DFT results

Within HSE12, In3Ga3Sb2As2P2 (space group No. 8) is found to have a volume of the unit cell (24 atoms) of 632.9 Å³.

Within r²SCAN, MnRhTe (space group F-43m) is found to have a unit cell volume of 231.2 Å³, a number of formula units Z of 4 and a volume per atom of 19.27 Å³.

Within MACE-MPA-0 (machine-learned potential), Sc6TiV3Ag2 (space group No. 107) (remark: not the ground state) is found to have a volume of the unit cell of 476.1 Å³ and a number of atoms in the cell of 24.

cubic PbF2 was studied in r²SCAN+D3, where its volume of the conventional unit cell (12 atoms) equals 205.8 Å³ and its volume per atom equals 17.15 Å³.